Task: estimate the DFT (PBEsol) result for CdZnSSe [P6_3mc] (in the unit cell of MgZnSSe).
Answer: median photon energy hν for optical transitions 5.530 eV

Task: estimate the LC-ωPBE result for Mg4N2HF [Imma].
Answer: median photon energy hν for optical transitions 13.87 eV

Q: What does r2SCAN meta-GGA give for Yb2FeH6 [Fm-3m] (remark: 4f levels left out)?
A: The median photon energy hν for optical transitions is 7.994 eV.

Task: estimate the AM05 result for Rh2P2SeS [P21].
Answer: median photon energy hν for optical transitions 3.200 eV